{"formula": "Cr3SiTa2", "sg": "P63/mmc", "xc": "r2SCAN+rVV10", "cell volume (Z = 2) [Å³]": 161.8}
{"formula": "Al2Cu", "sg": "P-3m1", "xc": "EAM (force field)", "remark": "doubtful: it relaxed to a cell whose proportions differ from the given one's by over 8%", "cell volume [Å³]": 45.46, "number of atoms in the cell": 3}
{"formula": "Hf5N4", "sg": "R-3m", "xc": "r²SCAN", "cell volume (hexagonal axes) [Å³]": 347.2, "number of formula units Z": 3, "volume per atom [Å³]": 12.86}
{"formula": "Sr2Si", "sg": "Pnma", "xc": "SevenNet-0+D3(BJ) (machine-learned potential)", "cell volume (12 atoms) [Å³]": 384.4}
{"formula": "Au7Sn", "sg": "Fm-3m", "xc": "HSE06", "cell volume (Z = 4) [Å³]": 582.5}
{"formula": "Al2As3Ga", "sg": "Immm", "xc": "PET-OMAD-S (machine-learned potential)", "cell volume [Å³]": 219.4, "number of formula units Z": 2}
{"formula": "Mo3Al2C", "sg": "P4132", "xc": "GGA-PBEsol", "cell volume [Å³]": 317.9, "number of formula units Z": 4, "volume per atom [Å³]": 13.24}
{"formula": "Hg2Mg2S3Se", "sg": "P3m1", "xc": "GGA-PBEsol", "cell volume (8 atoms) [Å³]": 198.8}
{"formula": "C2GeSn3", "sg": "P3m1", "xc": "LDA", "cell volume [Å³]": 231.2, "number of formula units Z": 2}
{"formula": "ferroelectric lithium tantalate", "sg": "R3c", "xc": "MACE-MPA-0 (machine-learned potential)", "cell volume (hexagonal axes) [Å³]": 326.0, "number of formula units Z": 6, "volume per atom [Å³]": 10.87}
{"formula": "LuTcMnAl", "sg": "F-43m", "xc": "GGA-PBE", "cell volume (Z = 4) [Å³]": 265.3}
{"formula": "C", "sg": "Fd-3m", "xc": "rev-vdW-DF2", "cell volume (8 atoms) [Å³]": 45.59}
{"formula": "BiCsO5Sr2", "sg": "Immm", "xc": "r²SCAN", "cell volume (18 atoms) [Å³]": 319.6}
{"formula": "BaSr3S4", "sg": "P4/mmm", "xc": "PET-MAD-S 1.6+D3(BJ) (machine-learned potential)", "cell volume [Å³]": 229.2, "number of atoms in the cell": 8}
{"formula": "BiSeBr", "sg": "Pnma", "xc": "LDA", "cell volume (Z = 4) [Å³]": 340.3}
{"formula": "GaMoO3", "sg": "R-3", "xc": "r2SCAN+U+rVV10", "cell volume (hexagonal axes) [Å³]": 322.2, "number of atoms in the cell": 30}
{"formula": "KTaI6", "sg": "C2/m", "xc": "r2SCAN+D3(BJ)", "cell volume (Z = 2) [Å³]": 674.7}
{"formula": "C2Nb3P", "sg": "P63/mmc", "xc": "r²SCAN", "cell volume (Z = 2) [Å³]": 153.0}
{"formula": "Al2GaInO6", "sg": "Cm", "xc": "MACE-MPA-0 (machine-learned potential)", "cell volume [Å³]": 219.2, "number of atoms in the cell": 20}
{"formula": "CdLu2O4", "sg": "Fd-3m", "xc": "r2SCAN0", "cell volume (Z = 8) [Å³]": 812.6, "volume per atom [Å³]": 14.51}
{"formula": "KNaAl2Te4", "sg": "I422", "xc": "PET-OMAD-S (machine-learned potential)", "cell volume [Å³]": 473.4, "number of formula units Z": 2, "volume per atom [Å³]": 29.59}
{"formula": "AuK5O2S", "sg": "P4/mmm", "xc": "HSE06", "cell volume [Å³]": 250.1, "number of formula units Z": 1, "volume per atom [Å³]": 27.79}
{"formula": "α-tantalum hemicarbide", "xc": "PET-OMat-S (machine-learned potential)", "cell volume [Å³]": 41.81, "number of atoms in the cell": 3}
{"formula": "Al3Ga2InSb6", "sg": "P3m1", "xc": "PET-MAD-S 1.6+D3(BJ) (machine-learned potential)", "cell volume [Å³]": 356.5, "number of formula units Z": 1}